* Fe3Co2Ni in P3m1, no. 156: HSE06 (remark: not the ground state) magnetic moment per formula unit 13.45 μB